DFT results

## Ba4CuPdO6 [C2/m]
r²SCAN results
cell volume V: 413.8 Å³
number of formula units Z: 2